Calculated properties

With revPBE, we obtain for LiYbW₂O₈ (lithium ytterbium tungsten oxide) (P2/c, #13) a spin moment of ytterbium of 0.80 μ_B.